DFT results

In2Ge (Fm-3m); rSCAN (remark: doubtful: it includes the strain energy of another functional's geometry); ΔEf 0.12 eV per atom
orthorhombic AgSbSe (Pnma); optB88-vdW (remark: doubtful: it includes the strain energy of another functional's geometry); ΔEf 0.03 eV per atom
Y2PSb (P4/mmm); TM; ΔEf -1.35 eV per atom
orthorhombic PtNi3La4 (Pmm2); DFT (r2SCAN); ΔEf -0.51 eV per atom
orthorhombic Au5Fe2Si (Pbam); optB88-vdW (remark: not the ground state; doubtful: it includes the strain energy of another functional's geometry); ΔEf 0.21 eV per atom
triclinic C14H13CuN2O6P (P-1); r2SCAN+rVV10; ΔEf -0.45 eV per atom
triclinic TiGa2MgO6 (P-1); DFT (r2SCAN); ΔEf -2.64 eV per atom
monoclinic C5F2BrI2N (P2_1/c); DFT (LDA); ΔEf -0.31 eV per atom
α-sodium aluminate (R-3m), without spin polarization; r2SCAN+rVV10; ΔEf -2.84 eV per atom; vs measured: NaAlO2 (Pna21): formation enthalpy -1135.1 kJ/mol (298 K)
triclinic BiGaInCoLa (P1); PET-OMat-S (machine-learned potential); ΔEf -0.34 eV per atom
KEuCu2F8 (I422); r2SCAN+U; ΔEf -2.79 eV per atom
tetragonal Al4Ga3CuCa2 (P-4m2); DFT (r2SCAN); ΔEf -0.37 eV per atom
AgAuS (P21/m); DFT (r2SCAN); ΔEf -0.10 eV per atom
orthorhombic Ag2CaSiS4 (I222); r2SCAN+D3(BJ) (remark: doubtful: it includes the strain energy of another functional's geometry); ΔEf -1.01 eV per atom
tetragonal Hf3Si2 (P4/mbm); r2SCANh; ΔEf -0.87 eV per atom
trigonal AgCuY2O4 (P-3m1), superlattice, 2/2 stacking; hybrid DFT (HSE06); ΔEf -2.51 eV per atom
monoclinic MgLiBrCl2 (P2_1/m); r2SCAN+rVV10; ΔEf -2.01 eV per atom
monoclinic PtTaTe3 (P2_1/c); r2SCAN+rVV10; ΔEf -0.43 eV per atom
monoclinic ordered ScOI0.75Br0.25 (Cm); r2SCAN+D3(BJ)-ATM; ΔEf -3.01 eV per atom
orthorhombic Co2ReW (Amm2); DFT (r2SCAN); ΔEf 0.29 eV per atom
ZrTiPdAg (P4mm); DFT (r2SCAN); ΔEf -0.33 eV per atom
tetragonal GaZnAu2Y (I-4m2); DFT (r2SCAN); ΔEf -0.62 eV per atom
triclinic PuAgLi2Cl8 (P-1); r2SCAN+rVV10; ΔEf -1.70 eV per atom
cubic mercury selenide (Pm-3n); r2SCAN+rVV10; ΔEf -0.10 eV per atom; vs measured: HgSe (cubic, F-43m): formation enthalpy -59 kJ/mol
Rb4PdPtH4 (Cmmm); mBEEF; ΔEf -0.33 eV per atom
trigonal ZnPd2Y3 (P-3m1); DFT (r2SCAN); ΔEf -0.71 eV per atom
tetragonal Mg3AuCa (I4mm); DFT (PBEsol); ΔEf -0.32 eV per atom
orthorhombic BiInNa2 (Cmcm); SevenNet-0 (machine-learned potential); ΔEf -0.26 eV per atom
orthorhombic Cu3ScLa (Cmcm); DFT (r2SCAN); ΔEf -0.18 eV per atom
triclinic ScAsSSe3 (P1); AM05; ΔEf -0.56 eV per atom
Sc5SnTe5 (C2/m); vdW-DF-C09 (remark: doubtful: it includes the strain energy of another functional's geometry); ΔEf -1.16 eV per atom
TaTiMoAl8Ni (P3m1); optB88-vdW (remark: doubtful: it includes the strain energy of another functional's geometry); ΔEf -0.26 eV per atom